Calculated properties

formula & space group & method & result \\
\hline
La2Au17 & R-3m & r2SCAN meta-GGA & EFG V_zz (La) 2.77 ×10²¹ V/m²; electric field gradient asymmetry η at the lanthanum nucleus 0.00; abs(C_Q) for La 13.8 MHz; highest NQR transition frequency for La 2.96 MHz \\
cubic Ba2InTaO6 (barium indium tantalum oxide) & Fm-3m & r2SCAN meta-GGA & EFG V_zz (Ba) 0.00 ×10²¹ V/m²; EFG V_zz (In) 0.00 ×10²¹ V/m²; EFG V_zz (Ta) 0.00 ×10²¹ V/m²; EFG V_zz (O) 3.67 ×10²¹ V/m²; electric field gradient asymmetry η at the oxygen nucleus 0.00; abs(C_Q) for O 2.27 MHz \\
monoclinic CsK2NpCl6 (cesium potassium neptunium chloride) & P21/c & r2SCAN+U & EFG V_zz (Cs) 2.88 ×10²¹ V/m²; electric field gradient asymmetry η at the cesium nucleus 0.22; abs(C_Q) for Cs 0.239 MHz; highest NQR transition frequency for Cs 0.051 MHz; EFG V_zz (K) 1.22 ×10²¹ V/m²; electric field gradient asymmetry η at the potassium nucleus 0.99 \\
tetragonal intermetallic Mg2Au2Al & P4/mbm & r2SCAN meta-GGA & EFG V_zz (Mg) 1.12 ×10²¹ V/m²; electric field gradient asymmetry η at the magnesium nucleus 0.35; abs(C_Q) for Mg 5.38 MHz; highest NQR transition frequency for Mg 1.58 MHz; EFG V_zz (Al) 3.74 ×10²¹ V/m²; electric field gradient asymmetry η at the aluminum nucleus 0.00 \\
monoclinic intermetallic TiPt8Cu2 & C2/m & r2SCAN meta-GGA & EFG V_zz (Ti) 0.91 ×10²¹ V/m²; electric field gradient asymmetry η at the titanium nucleus 0.82; abs(C_Q) for Ti 5.46 MHz; highest NQR transition frequency for Ti 1.09 MHz; EFG V_zz (Cu) -0.82 ×10²¹ V/m²; electric field gradient asymmetry η at the copper nucleus 0.94 \\
monoclinic intermetallic La6ZnAl3 & P21/m & r2SCAN meta-GGA & EFG V_zz (Zn) 0.70 ×10²¹ V/m²; electric field gradient asymmetry η at the zinc nucleus 0.79; abs(C_Q) for Zn 2.06 MHz; highest NQR transition frequency for Zn 0.563 MHz \\
monoclinic Cr5Rh6Sb (chromium rhodium antimonide) & C2/m & r2SCAN meta-GGA & EFG V_zz (Sb) 1.34 ×10²¹ V/m²; electric field gradient asymmetry η at the antimony nucleus 0.01; abs(C_Q) for Sb 17.6 MHz; highest NQR transition frequency for Sb 5.28 MHz \\
monoclinic intermetallic Mg2CuSn & P21/m & r2SCAN meta-GGA & EFG V_zz (Cu) 1.93 ×10²¹ V/m²; electric field gradient asymmetry η at the copper nucleus 0.11; abs(C_Q) for Cu 10.3 MHz; highest NQR transition frequency for Cu 5.15 MHz; EFG V_zz (Sn) 11.5 ×10²¹ V/m²; electric field gradient asymmetry η at the tin nucleus 0.51 \\
triclinic FePaP2O8 & P-1 & r2SCAN+U & EFG V_zz (Fe) 21.3 ×10²¹ V/m²; electric field gradient asymmetry η at the iron nucleus 0.46; EFG V_zz (P) -0.88 ×10²¹ V/m²; electric field gradient asymmetry η at the phosphorus nucleus 0.19 \\
trigonal PbB2O3F2 & P31m & r2SCAN meta-GGA & EFG V_zz (Pb) -21.5 ×10²¹ V/m²; electric field gradient asymmetry η at the lead nucleus 0.00; EFG V_zz (B) 0.78 ×10²¹ V/m²; electric field gradient asymmetry η at the boron nucleus 0.00; abs(C_Q) for B 0.767 MHz; highest NQR transition frequency for B 0.383 MHz \\
triclinic CNS3BrAsF6 & P-1 & r2SCAN+rVV10 & EFG V_zz (N) -6.57 ×10²¹ V/m²; electric field gradient asymmetry η at the nitrogen nucleus 0.69; abs(C_Q) for N 3.25 MHz; highest NQR transition frequency for N 3.00 MHz; EFG V_zz (Br) 87.3 ×10²¹ V/m²; electric field gradient asymmetry η at the bromine nucleus 0.14 \\
monoclinic SrAg2TiF8 (strontium silver titanium fluoride) & P2/m & r2SCAN meta-GGA & EFG V_zz (Ti) 4.63 ×10²¹ V/m²; electric field gradient asymmetry η at the titanium nucleus 0.50; abs(C_Q) for Ti 27.7 MHz; highest NQR transition frequency for Ti 5.77 MHz \\
NaCl5 & Cm & r2SCAN+rVV10 & EFG V_zz (Na) 1.02 ×10²¹ V/m²; electric field gradient asymmetry η at the sodium nucleus 0.96; abs(C_Q) for Na 2.58 MHz; highest NQR transition frequency for Na 1.47 MHz \\
monoclinic RbAgIrF6 (rubidium silver iridium fluoride) & C2 & r2SCAN meta-GGA & EFG V_zz (Rb) -1.63 ×10²¹ V/m²; electric field gradient asymmetry η at the rubidium nucleus 0.15; abs(C_Q) for Rb 5.27 MHz; highest NQR transition frequency for Rb 2.65 MHz; EFG V_zz (Ag) 6.28 ×10²¹ V/m²; electric field gradient asymmetry η at the silver nucleus 0.38 \\
BaRhAuP & P4/nmm & r2SCAN meta-GGA & EFG V_zz (Ba) -14.7 ×10²¹ V/m²; electric field gradient asymmetry η at the barium nucleus 0.00; abs(C_Q) for Ba 84.1 MHz; highest NQR transition frequency for Ba 42.0 MHz; electric field gradient asymmetry η at the rhodium nucleus 0.00 \\
FeMoCl6 & P-31c & r2SCAN+U+rVV10 & EFG V_zz (Cl) -11.6 ×10²¹ V/m²; electric field gradient asymmetry η at the chlorine nucleus 0.36; abs(C_Q) for Cl 22.9 MHz; highest NQR transition frequency for Cl 11.7 MHz \\